Crystal	Space group	System	experiment	Functional	Remark	Result
cubic Ba2MnSnO6	Fm-3m, No. 225	-	-	r2SCAN+U	-	number of electrons in occupied 5p states per Sn atom 0.9; occupied Sn 5p band centre relative to the VBM -4.20 eV; number of electrons in occupied 2p states per O atom 5.2; occupied O 2p band centre relative to the VBM -1.95 eV
orthorhombic TbAlB4	Cmmm, No. 65	-	-	r2SCAN, from the Fermi surface	-	average plasma frequency 4.18 eV
tetragonal LaNbMnGe2	I-4m2, No. 119	-	-	r²SCAN	-	ρλ product along the least favorable axis 31.2 ×10⁻¹⁶ Ω m²; spin polarisation of the current -31 %
Gd2Zr2O7	P21/c	-	-	r2SCAN shifted to the HSE06 gap	-	refractive index extrapolated to infinite wavelength 2.03; ion-clamped dielectric constant 4.12; refractive index at a wavelength of 589 nm 2.07; optical birefringence (λ → ∞) 0.031; Δn at 589 nm 0.033; Abbe number Vd 40
hexagonal Sr5As3	P63/mcm, No. 193	-	-	r2SCAN+rVV10	-	atomic volume 31.3 A^3/atom
tetragonal Mn2CoGe	P4/mmm, No. 123	-	-	r²SCAN	-	Co quadrupolar coupling magnitude 22.6 MHz; highest nuclear quadrupole resonance frequency of cobalt 4.84 MHz; EFG Vzz (Ge) 0.31 ×10²¹ V/m²; quadrupole asymmetry parameter for germanium 0.00; Ge quadrupolar coupling magnitude 1.47 MHz; highest nuclear quadrupole resonance frequency of germanium 0.245 MHz
orthorhombic Ca3SbP	Pmmn, No. 59	temperature: 300 K	-	r2SCAN+rVV10	-	cutoff frequency for 50% of the phonon heat transport 65 cm-1; cutoff frequency for 90% of the phonon heat transport 199 cm-1
rhombohedral SrC2O2N2	R3c, No. 161	S_N defect, Wyck. 18b, frac. coords. 0.02 0.12 0.64	-	r2SCAN with HSE06 band edges	-	zero-phonon energy for hole capture at a centre of charge 0 3.70 eV; Franck–Condon shift for hole capture at charge 0 0.80 eV; average vibrational quantum for hole capture by a center of charge 0 103 meV; peak emission energy Eem for hole capture at charge 0 (if radiative) 2.90 eV; emission linewidth at room temperature for hole capture by the 0 charge state 0.69 eV
orthorhombic Sn2Mg2S3Se	Pmm2, No. 25	-	-	PET-MAD-S 1.6 (machine-learned potential)	-	lowest zone-center optical phonon frequency (negative if imaginary) -84.71 cm-1
monoclinic ZnCoO3	C2/c, No. 15	temperature: 300 K	-	r2SCAN+U	-	3rd-order/2nd-order force ratio in percent for thermal displacements with classical statistics 15; percentage contribution of four-phonon processes to the scattering of heat-carrying phonons 7; percent of lattice heat conduction due to interband phonon tunneling 3
triclinic Sr2Sn(Se4)(OH)6·6H2O	P-1, No. 2	negative charge carriers (e⁻)	-	HSE06 with spin–orbit coupling	-	peak relaxation-time-normalized power factor at room temperature 9.1 ×10¹⁰ W/(m K² s); peak relaxation-time-normalized power factor at 600 K 19 ×10¹⁰ W/(m K² s); peak relaxation-time-normalized power factor at 900 K 28 ×10¹⁰ W/(m K² s)
AcThO2N	P-3m1	-	-	r2SCAN+rVV10	-	theoretical density 9.88 g cm⁻³; ΔE vs. competing phases 23 meV per atom; cohesive energy Ec 7.24 eV atom⁻¹
tetragonal Sc4RuIn3	P4/mmm, No. 123	-	-	r²SCAN	-	EFG Vzz (Ru) 6.57 ×10²¹ V/m²; quadrupole asymmetry parameter for ruthenium 0.00; Ru quadrupolar coupling magnitude 73.1 MHz; highest nuclear quadrupole resonance frequency of ruthenium 21.9 MHz
tetragonal SrAu2F12(001) slab	P-4m2, No. 115	outermost layer F, subsurface AuF4, from the bulk band edges	-	r2SCAN+rVV10	-	surface electron affinity χ 7.87 eV
alpha-quartz SiO2	P3221, No. 154	(H_i + Mg_Si) complex	-	HSE06	the host may rearrange around Mg_Si(0)	association energy for neutral pair from neutral constituents (positive means attraction) 5.84 eV
cubic SnSe2	Fd-3m, No. 227	-	SnSe2 (CdI2 type, P-3m1): size of the birefringence = 0.38 (single crystal, at 1000 nm); SnSe2 (P-3m1): electronic permittivity = 10.7 (in the basal plane, infrared reflectivity), refractive index = 3.26 (in the basal plane)	r2SCAN and r2SCAN+rVV10	-	ion-clamped dielectric constant 8.39; ionic permittivity 6.83; real part of the refractive index 2.90; double refraction 0.000; below-gap reflectance 0.237; electronic polarizability αe 13.5 Å³ per formula unit